Computed values

| compound | space group | functional | theoretical band gap, with any spin-orbit shift, less the depth of the self-trapped hole's level [eV] |
|---|---|---|---|
| triclinic CuNa$_{11}$Si$_{12}$O$_{12}$N$_{12}$ | P1 | derived from HSE06, and from the study of self-trapping (r2SCAN+rVV10, with the carrier's self-interaction removed), with any spin-orbit correction | 1.80 |